DFT results

| Formula | Space group | Theory | Remark | Net magnetic moment [μB/formula unit] |
|---|---|---|---|---|
| FeZnPb2O6 | R3 | LDA+U | other calculations of this phase find no net moment | 4.25 |
| K2NaCrF6 | Fm-3m | r²SCAN+U | the magnetic order is undecided | 3.0 |
| NiPt | Pm, #6 | r²SCAN | the magnetic order is undecided | 1.19 |
| Li6CaMg2Cu | R-3m, #166 | r²SCAN | - | 0.00 |
| LiMg2Sn | F-43m, #216 | r²SCAN | - | 0.00 |
| PaAu2Sn | P6_3/mmc, #194 | r²SCAN | - | 0.00 |
| CuIn2PS2 | I-4m2, #119 | r²SCAN+rVV10 | - | 0.00 |
| CaGe3 | I4/mmm, #139 | r²SCAN | - | 0.00 |